Computed values

1. 1T-PtSe2 in P-3m1: r2SCAN + SOC (remark: The undoped crystal's own electrons and holes change the coefficient by 10 μV/K or more up to 10²⁰ per cm³ at 300 K, up to 10²⁰ at 600 K and up to 10²¹ at 900 K, and the second set's often at heavier doping and lower temperature too. Those values, of which some even have their sign reversed, hang on the overlap, and on giving electrons and holes the same relaxation time. r2SCAN can close a real gap. HSE06 gives these bands no gap) undoped Seebeck coefficient (300 K) -56 μV/K, undoped Seebeck coefficient (600 K) -83 μV/K, undoped Seebeck coefficient (900 K) -81 μV/K